At the MS-PBEl level, Ta4Co3 (P6/mmm) shows a cell volume (Z = 1) of 99.67 Å³.

According to r2SCAN, W₇Co₆ (R-3m, rhombohedral) has a cell volume (hexagonal axes, Z = 3) of 507.1 Å³.

According to r2SCAN, Pb2Mg5Se7 (R-3m) has a cell volume (hexagonal axes) of 965.6 Å³ and a number of formula units Z of 3.

At the r2SCAN+U level, LiCo2TeO6 (P1) shows a cell volume (Z = 1) of 105.4 Å³.

According to PET-MAD-S 1.6 (machine-learned potential), ThCu₂Ge₂ (P4/nmm, tetragonal) has a cell volume of 174.8 Å³ and a number of formula units Z of 2.

At the r2SCAN level, YAl₃N₄ (Cmmm, orthorhombic) shows a cell volume of 159.0 Å³ and a number of formula units Z of 2.

At the HSE06 level, Li₂BeSbH (P3m1, trigonal) shows a cell volume of 81.15 Å³ and a number of formula units Z of 1.

At the PET-OMAD-S+D3(BJ) (machine-learned potential) level, Bi2Sb2S3Se3 (Cm) shows a cell volume of 472.4 Å³ and a number of atoms in the cell of 20.

According to r2SCAN, CaRh₃Ga₂ (P6/mmm, hexagonal) has a cell volume of 102.5 Å³ and a number of atoms in the cell of 6.

According to HSE06, Ag2CdSiSe2S2 (Pc) has a cell volume of 387.8 Å³ and a number of atoms in the cell of 16.

At the r2SCAN level, YZrRe₃Os (P-6m2, hexagonal) shows a cell volume of 213.0 Å³, a number of formula units Z of 2 and a volume per atom of 17.75 Å³.

According to r2SCAN+rVV10, MgIrIn (Fddd) has a cell volume (48 atoms) of 922.1 Å³.

At the LDA level, Sn₄S₂SeTe (C2/m, monoclinic) shows a cell volume of 407.3 Å³, a number of formula units Z of 2 and a volume per atom of 25.45 Å³.

At the r2SCAN+D3(BJ)-ATM level, ScNb₂Si₂ (P4/mbm, tetragonal) shows a cell volume (Z = 2) of 162.7 Å³.

According to r2SCAN+rVV10, RbPuSnS₃ (P2₁/m, monoclinic) has a cell volume of 369.6 Å³, a number of formula units Z of 2 and a volume per atom of 30.80 Å³.

At the PBE level, CdS (P63mc) shows a cell volume (Z = 4) of 207.1 Å³.

According to HSE06, Pb₂ClF₅ (I4mm, tetragonal) has a cell volume (16 atoms) of 395.0 Å³.

At the PBEsol level, InAl₄As₄Sb (Cm, monoclinic) shows a cell volume of 503.2 Å³, a number of atoms in the cell of 20 and a volume per atom of 25.16 Å³.

According to r2SCAN, HgSb₂S₄ (C2/m, monoclinic) has a cell volume (Z = 4) of 729.3 Å³ and a volume per atom of 26.05 Å³.

At the MACE-MPA-0 (machine-learned potential) level, Ga2In4AsSb5 (Pmm2) shows a cell volume (12 atoms) of 393.7 Å³ and a volume per atom of 32.81 Å³.

At the PBEsol level, TaW₂Mo₃Co₇ (R3m, rhombohedral) shows a cell volume (hexagonal axes, 39 atoms) of 486.5 Å³.

At the PBEsol level, Ti₆Ga₂C (P-3m1, trigonal) shows a cell volume (Z = 1) of 132.1 Å³.

At the PET-MAD-S 1.6 (machine-learned potential) level, LiGeP (P6₃mc, hexagonal) shows a cell volume of 110.3 Å³, a number of formula units Z of 2 and a volume per atom of 18.38 Å³.

According to PBEsol, YInAlN₃ (P4mm, tetragonal) has a cell volume of 144.9 Å³ and a number of formula units Z of 2.

At the LDA level, In₂Al₂PSb₃ (P-4m2, tetragonal) shows a cell volume (8 atoms) of 228.7 Å³.

At the r2SCAN+rVV10 level, C2H8AuClN4S2 (C2/c) shows a cell volume of 864.0 Å³, a number of formula units Z of 4 and a volume per atom of 12.00 Å³.

According to r2SCAN+rVV10, Ba₂MgP₂ (Ibam, orthorhombic) has a cell volume (Z = 4) of 593.6 Å³ and a volume per atom of 29.68 Å³.

At the r2SCAN level, TmPtSi (Pnma, orthorhombic) shows a cell volume (Z = 4) of 215.4 Å³ and a volume per atom of 17.95 Å³.

According to BLYP, CaTa2O6 (Pnma) has a cell volume (36 atoms) of 472.3 Å³.

According to PET-MAD-S 1.6 (machine-learned potential), Ti5Sb (Cmmm) has a cell volume of 213.5 Å³ and a number of atoms in the cell of 12.

At the PBEsol level, Cs₂WOBr₃Cl₂ (Fmm2, orthorhombic) shows a cell volume of 1111 Å³, a number of atoms in the cell of 36 and a volume per atom of 30.85 Å³.

At the GFN1-xTB (tight binding) level, CSi₇ (Cm, monoclinic) shows a cell volume of 302.1 Å³ and a number of atoms in the cell of 16.